r²SCAN predicts that CaMgIn (Pnma) has an average Bader charge of Ca of 1.34 e, an average Bader charge of Mg of 1.23 e and an average Bader charge of In of -2.57 e.

r²SCAN predicts that a neutral V_Ti center in tetragonal Zr₂TiC₃ (I4/mmm, #139) (supercell of 30 atoms) has an average DOS within approximately ±0.4 eV of the Fermi level of 0.280 states/eV per atom.